Calculated properties

A (010) slab of Mg(ClO4)2 (magnesium perchlorate) (No. 14) (O-terminated, with Cl and O beneath) was studied in r2SCAN, where its occupied surface-state energy relative to the VBM equals 0.92 eV and its average surface stress (fxx + fyy)/2 (positive in tension) equals 0.1 N/m.
Within r2SCAN, a (111) slab of CaO2 (calcium peroxide) (No. 15) (O-terminated, with Ca, O and O beneath) is found to have an occupied surface-state energy relative to the VBM of 0.52 eV and an average surface stress (fxx + fyy)/2 (positive in tension) of 1.3 N/m.
Within r2SCAN, a (010) slab of WO3 (tungstic oxide) (No. 14) (W-terminated, with O beneath) is found to have an occupied surface-state energy relative to the VBM of 0.10 eV and an average surface stress (fxx + fyy)/2 (positive in tension) of 0.8 N/m.
The (101) surface of RbF·H2O (Pnma) (ending in RbO2 over 2 H) was studied in r2SCAN, where its occupied surface-state energy relative to the VBM equals 0.22 eV, its onset of empty surface states below the bulk CB edge equals 0.10 eV and its average surface stress (fxx + fyy)/2 (positive in tension) equals 0.3 N/m.
Within r2SCAN+U, the Cr(BF4)2(110) surface (No. 15) (F-terminated, with 3 F beneath) is found to have an occupied surface-state energy relative to the VBM of 0.54 eV and an average surface stress (fxx + fyy)/2 (positive in tension) of -0.1 N/m.
A (011) slab of Sn(SeO3)2 (tin(IV) selenite) (No. 14) (O-terminated, with Se and O beneath) was studied in r2SCAN, where its occupied surface-state energy relative to the VBM equals 1.04 eV, its onset of empty surface states below the bulk CB edge equals 0.41 eV and its average surface stress (fxx + fyy)/2 (positive in tension) equals 0.5 N/m.
the BaHfSi3O9(11-20) surface (No. 188) (terminated by a half-occupied layer of Si2O4, with O beneath) was studied in r2SCAN, where its occupied surface-state energy relative to the VBM equals 1.71 eV, its onset of empty surface states below the bulk CB edge equals 0.80 eV and its average surface stress (fxx + fyy)/2 (positive in tension) equals 1.6 N/m.
A (31-1) slab of CoF3 (cobalt(III) fluoride) (No. 15) (terminated by 2 F, with F beneath) was studied in r2SCAN+U, where its occupied surface-state energy relative to the VBM equals 0.59 eV and its average surface stress (fxx + fyy)/2 (positive in tension) equals -0.1 N/m.
the Ba4Hf3O10(100) surface (No. 139) (Ba4Hf3O10-terminated, with Ba4Hf3O10 beneath) was studied in r2SCAN, where its occupied surface-state energy relative to the VBM equals 0.79 eV, its onset of empty surface states below the bulk CB edge equals 0.50 eV and its average surface stress (fxx + fyy)/2 (positive in tension) equals 1.7 N/m.